At the LDA level, OsRh15Ge8 [Pm] shows a total magnetic moment per atom of 0.00 μ_B/atom.
At the r²SCAN level, YbAg2 [I4/mmm] shows a total magnetic moment per atom of 0.00 μ_B/atom.
At the r²SCAN level, BaRhF6 [R-3m] shows a total magnetic moment per atom of 0.12 μ_B/atom.
According to r²SCAN+rVV10, K3U2VTe6 [C2/m] has a total magnetic moment per atom of 0.67 μ_B/atom.
According to PBEsol+SOC, CrTiSiC3 [P3m1] (fixed WTiSiC3 cell) has a total magnetic moment per atom of 0.32 μ_B/atom.
At the r²SCAN+rVV10 level, In3SbS2 [Cc] shows a total magnetic moment per atom of 0.00 μ_B/atom.
At the optB86b-vdW level, Pb2SnC6N3H24I7Br2 [P1] shows a total magnetic moment per atom of 0.00 μ_B/atom.
According to r²SCAN, Zn4MnS5 [P3m1] has a total magnetic moment per atom of 0.00 μ_B/atom.
According to r²SCAN+rVV10, Rb2Ce2TiS6 [C2/m] has a total magnetic moment per atom of 0.18 μ_B/atom.
According to r²SCAN+U, Ca2AgNi2V2O8(AsO4) [P21/c] (remark: the magnetic order is undecided) has a total magnetic moment per atom of 0.00 μ_B/atom.
At the r²SCAN+U level, GaAlCr2O6 [R3] shows a total magnetic moment per atom of 0.60 μ_B/atom.
According to LDA, Y6OsO12 [R-3] has a total magnetic moment per atom of 0.11 μ_B/atom.
At the r²SCAN level, YNiIO6 [P312] shows a total magnetic moment per atom of 0.00 μ_B/atom.
At the r²SCAN+rVV10 level, Sr3AsP2 [P-62m] shows a total magnetic moment per atom of 0.00 μ_B/atom.
According to HSE06, Bi2(SO4)3 [C2/c] has a total magnetic moment per atom of 0.00 μ_B/atom.
According to r²SCAN+rVV10, KGe2N3 [Cmc21] has a total magnetic moment per atom of 0.00 μ_B/atom.
At the r²SCAN+rVV10 level, AgNpBr6 [C2/m] shows a total magnetic moment per atom of 0.25 μ_B/atom.
At the r²SCAN level, NpAsTe [P4/nmm] shows a total magnetic moment per atom of 1.19 μ_B/atom.
At the r²SCAN level, Y3NiAlS7 [P63] shows a total magnetic moment per atom of 0.00 μ_B/atom.
At the r²SCAN level, Fe5Al [C2/m] shows a total magnetic moment per atom of 2.10 μ_B/atom.
According to r²SCAN, Mn7F16 [C2/m] (remark: the magnetic order is undecided) has a total magnetic moment per atom of 1.00 μ_B/atom.
According to SCAN, Ag2MnCl4 [I-4] has a total magnetic moment per atom of 0.71 μ_B/atom.
At the r²SCAN level, Fe2VSi [Fm-3m] shows a total magnetic moment per atom of 0.00 μ_B/atom.
At the PBE+D3 level, CeRu4P12 [Im-3] shows a total magnetic moment per atom of 0.00 μ_B/atom.
According to HSE06, MnIrCoAl [P4/nmm] (under uniaxial strain of +1.6% in the [001] direction) has a total magnetic moment per atom of 1.30 μ_B/atom.
According to r²SCAN+SOC, SrVF6 [Fm-3m] (fixed SrMoF6 cell) has a total magnetic moment per atom of 0.12 μ_B/atom.
According to r²SCAN+U, Fe3Mo5O12 [P1] has a total magnetic moment per atom of 0.30 μ_B/atom.
At the r²SCAN level, β-HfMo2O8 [C2/c] shows a total magnetic moment per atom of 0.00 μ_B/atom.
At the r²SCAN level, Sr2ZnSi3 [Fmmm] shows a total magnetic moment per atom of 0.00 μ_B/atom.
According to r²SCAN+rVV10, La3SnSi [Cmmm] has a total magnetic moment per atom of 0.00 μ_B/atom.
At the r²SCAN level, AgPuO4 [Cmmm] shows a total magnetic moment per atom of 0.00 μ_B/atom.
At the r²SCAN level, Fe2Co [P-3m1] shows a total magnetic moment per atom of 2.40 μ_B/atom.